Computed values

AmAt₂·2H₂O (C2/c) was studied in r2SCAN shifted to the HSE06 gap, where its n∞ equals 2.09, its optical dielectric constant equals 4.38, its optical constant n at 589 nm equals 2.19, its Δn (long-wavelength limit) equals 0.071, its 589 nm birefringence equals 0.084 and its energy at which direct absorption first reaches 1 per micrometre equals 2.96 eV. Fe2ScF9 (P-3m1) was studied in DFT-HSE06, where its max. abs. magnetic moment per Fe atom (within atomic spheres) equals 4.13 μ_B. Within optB88-vdW, Cs₂CuCl₄ (Pnma) is found to have a bulk modulus of 16 GPa. As measured, it has a bulk modulus of 15 GPa. Nb₄O₅ (P4₂/nmc) was studied in DFT-r2SCAN, where its vibrational free energy at 50 K equals 67 meV per atom, its vibrational free energy at 100 K equals 66 meV per atom, its vibrational free energy at 200 K equals 59 meV per atom, its vibrational free energy at 298 K equals 45 meV per atom, its vibrational free energy at 600 K equals -35 meV per atom and its vibrational free energy at 1000 K equals -196 meV per atom. Ag2VF6 (P42/mnm) was studied in r2SCAN+U, where its E(VB) − E(VB−1) in the spin channel of the valence-band maximum equals 0.14 eV. MgCd₂ZnTe₄ (I4̄) was studied in DD-RSH-CAM with spin-orbit coupling, where its computed energy by which the lowest direct gap exceeds the band gap with the DD-RSH-CAM functional equals 0.00 eV. Al2CO (R-3m) was studied in DFT-r2SCAN, where its ratio of bulk to shear moduli (K/G) equals 1.49, its P-wave velocity VP equals 10.6 km/s, its transverse elastic wave velocity vt equals 6.31 km/s, its vm equals 6.98 km/s, its Debye temp. equals 968 K and its amorphous limit of the lattice thermal conductivity equals 2.8 W m-1 K-1. Y₃FeIn₃Ge₂ (P6̄2m) was studied in DFT-r2SCAN, where its logarithmic volume derivative of the magnetic moment equals 0.86 and its bulk modulus of elasticity equals 78.5 GPa.